r²SCAN+SOC gives Mg1 Pd2 Zn1 [Cmmm] a cell volume V of 117.2 Å³, a number of formula units Z of 2 and a volume per atom of 14.65 Å³.
PBEsol gives Cu3 O4 Sr1 [P4/mmm] (remark: doubtful) a unit-cell volume of 105.6 Å³, a number of formula units Z of 1 and a volume per atom of 13.20 Å³.
r²SCAN+D3(BJ) predicts that S6 Se4 Sn4 Ta1 [P3m1] has a cell volume V of 352.4 Å³ and a number of atoms in the cell of 15.
PBE predicts that LuScAs [P4/nmm] has a cell volume V of 128.4 Å³, a number of formula units Z of 2 and a volume per atom of 21.40 Å³.
r²SCAN predicts that Ba2CBi [Cc] has a cell volume V (32 atoms) of 1125 Å³.
r²SCAN predicts that La2 O6 U1 [P-3m1] has a unit cell volume (9 atoms) of 129.9 Å³.
PBEsol predicts that Ga2 Hf1 Ir5 [I4/mmm] has a conventional cell volume of 230.9 Å³ and a number of atoms in the cell of 16.
WC predicts that Au2 Hg1 S4 Si1 [I-42m] has a unit-cell volume of 347.9 Å³ and a number of formula units Z of 2.
r²SCAN+rVV10 gives Ba5 F1 Nb3 O12 [P6₃/m] a unit cell volume (42 atoms) of 786.2 Å³ and a volume per atom of 18.72 Å³.
rVV10 gives MoW3S12 [P4] a volume of the unit cell of 397.0 Å³, a number of formula units Z of 1 and a volume per atom of 24.81 Å³.
r²SCAN+rVV10 predicts that Ba2Ca2P3 [C2/m] has a cell volume (28 atoms) of 848.1 Å³.
PBEsol predicts that Sr2Mg2ZnCu3Si4 [Cm] has a conventional cell volume of 436.1 Å³ and a number of formula units Z of 2.
r²SCAN gives RaBaSiO4 [Pnma] a unit cell volume of 461.7 Å³, a number of atoms in the cell of 28 and a volume per atom of 16.49 Å³.
r²SCAN+D3(BJ)-ATM gives At4 Cs1 Fr3 [Im-3m] a unit-cell volume of 848.8 Å³ and a number of formula units Z of 2.
mBEEF gives Ba4 Bi1 O1 Sb1 [I4mm] a unit cell volume of 526.9 Å³ and a number of formula units Z of 2.
OFR2 predicts that Cr1 Ir2 Mo1 [P2/m] has a cell volume of 109.6 Å³ and a number of atoms in the cell of 8.